DFT (r2SCAN) predicts that Fe4NiRh5 (P4/mmm) has a CIE 1976 lightness of 81, an a* of 1, a yellowness (b*) of -2 and a CIELAB chroma C* of 3. DFT (r2SCAN) gives tetragonal Ca₂Pd₄InAs₃ (P4̄m2, no. 115) a CIE 1976 lightness of 77, an a* of 1, a yellowness (b*) of 23 and a CIELAB chroma C* of 23. DFT (r2SCAN) predicts that orthorhombic BaAu₃GaAl (Cmcm, no. 63) has a CIE 1976 lightness of 80, an a* of 1, a yellowness (b*) of 1 and a CIELAB chroma C* of 1. DFT (r2SCAN) gives orthorhombic Zn₂Ga₁₀Sn (Fmmm, no. 69) a CIE 1976 lightness of 96, an a* of 0.00, a yellowness (b*) of 0.00 and a CIELAB chroma C* of 0.00. DFT (r2SCAN) predicts that hexagonal LaPd₃Al₂ (P6/mmm, no. 191) has a CIE 1976 lightness of 80, an a* of -4, a yellowness (b*) of 14 and a CIELAB chroma C* of 15. DFT (r2SCAN) predicts that monoclinic La₈IrCu₂ (C2/m, no. 12) has a CIE 1976 lightness of 84, an a* of -2, a yellowness (b*) of 8 and a CIELAB chroma C* of 8. DFT (r2SCAN) gives Zr2Ni2Cu2GaAl (P-4m2) a CIE 1976 lightness of 71, an a* of 6, a yellowness (b*) of -3 and a CIELAB chroma C* of 7. DFT (r2SCAN) predicts that MgPd9Sn2 (P4/mmm) has a CIE 1976 lightness of 84, an a* of -1, a yellowness (b*) of 2 and a CIELAB chroma C* of 2. DFT (r2SCAN) predicts that tetragonal Sc₂BC₂ (I4/mmm, no. 139) has a CIE 1976 lightness of 68, an a* of -5, a yellowness (b*) of 9 and a CIELAB chroma C* of 10. DFT (r2SCAN) gives tetragonal CaRhPdSn₂ (P4/nmm, no. 129) a CIE 1976 lightness of 83, an a* of -3, a yellowness (b*) of 13 and a CIELAB chroma C* of 13. DFT (r2SCAN) predicts that monoclinic In₄Sn (C2/m, no. 12) has a CIE 1976 lightness of 95, an a* of 0.00, a yellowness (b*) of 0.00 and a CIELAB chroma C* of 1. DFT (r2SCAN) predicts that hexagonal Sc₃RhIn₃Ge₂ (P6̄2m, no. 189) has a CIE 1976 lightness of 76, an a* of 0.00, a yellowness (b*) of -3 and a CIELAB chroma C* of 3. DFT (r2SCAN) gives cubic dinickel boride (Fm3̄m, no. 225) a CIE 1976 lightness of 80, an a* of 4, a yellowness (b*) of 11 and a CIELAB chroma C* of 12. DFT (r2SCAN) predicts that Sc2ReSi2 (P4/mbm) has a CIE 1976 lightness of 74, an a* of 3, a yellowness (b*) of -4 and a CIELAB chroma C* of 5. DFT (r2SCAN) gives tetragonal ZrTi₂Ga (P4/mmm, no. 123) a CIE 1976 lightness of 79, an a* of 0.00, a yellowness (b*) of 0.00 and a CIELAB chroma C* of 0.00. DFT (r2SCAN) gives Zr4Zn (I4/m) a CIE 1976 lightness of 83, an a* of -2, a yellowness (b*) of 3 and a CIELAB chroma C* of 4. DFT (r2SCAN) gives cubic Ca₄Au (Pm3̄m, no. 221) a CIE 1976 lightness of 87, an a* of -5, a yellowness (b*) of 11 and a CIELAB chroma C* of 12. DFT (r2SCAN) gives Y3CS2 (C2/m) a CIE 1976 lightness of 55, an a* of -6, a yellowness (b*) of -4 and a CIELAB chroma C* of 8. DFT (r2SCAN) gives tetragonal Hf₅RuZn₄ (P4/mmm, no. 123) a CIE 1976 lightness of 80, an a* of 0.00, a yellowness (b*) of 3 and a CIELAB chroma C* of 3. DFT (r2SCAN) gives tetragonal CaRuIrB₂ (I4̄m2, no. 119) a CIE 1976 lightness of 66, an a* of -3, a yellowness (b*) of 6 and a CIELAB chroma C* of 7. DFT (r2SCAN) gives Ta12Cr (R-3m) a CIE 1976 lightness of 82, an a* of 1, a yellowness (b*) of 5 and a CIELAB chroma C* of 5. DFT (r2SCAN) gives tetragonal Rh₅ZnIn₄ (P4/mmm, no. 123) a CIE 1976 lightness of 77, an a* of 1, a yellowness (b*) of 5 and a CIELAB chroma C* of 5. DFT (r2SCAN) gives hexagonal BaNi₄Ga₆ (P6̄m2, no. 187) a CIE 1976 lightness of 81, an a* of 2, a yellowness (b*) of 13 and a CIELAB chroma C* of 13. DFT (r2SCAN) predicts that trigonal Sr₂RuGa₆ (P3̄m1, no. 164) has a CIE 1976 lightness of 83, an a* of 2, a yellowness (b*) of 4 and a CIELAB chroma C* of 4.